Computed values

Mg₂ZrNi₉ in R3̄m, no. 166; DFT-r2SCAN; DOS within ~0.4 eV of EF 0.861 states/eV per atom
Fe₂PtNiN in P4/mmm, no. 123, Ru incorporated on the Fe sublattice, 1 out of 12; vdW-DF; DOS within ~0.4 eV of EF 0.903 states/eV per atom; spin polarisation near the Fermi level -48.27 %; net spin magnetization integrated over the cell 35.18 μB; largest local magnetic moment (spin contribution) 2.714 μB
tin diselenide (SnSe₂) in Pa3̄, no. 205; r2SCAN+rVV10 (remark: doubtful); DOS within ~0.4 eV of EF 0.490 states/eV per atom
Pt₉CuSn₂ in P4/mmm, no. 123, Au incorporated on the Pt sublattice (site 4 of 4), 1 out of 18; HSEsol; DOS within ~0.4 eV of EF 0.496 states/eV per atom
Zr₃CrSe₈ in P3̄m1, no. 164; rev-vdW-DF2; DOS within ~0.4 eV of EF 0.354 states/eV per atom; spin polarisation near the Fermi level 48.82 %; largest local magnetic moment (spin contribution) 2.612 μB
TaWNb2S8 in P3m1; HSE06+D3(BJ); DOS within ~0.4 eV of EF 0.428 states/eV per atom
Sr3BiO6 in R-3, neutral Sr-on-Bi antisite (site 2 of 2), 40-atom cell; TASK; DOS within ~0.4 eV of EF 1.154 states/eV per atom
W2Ir3Zn in P4/mmm, Cd substituting for Zn, 1 in 4; rev-vdW-DF2; DOS within ~0.4 eV of EF 0.501 states/eV per atom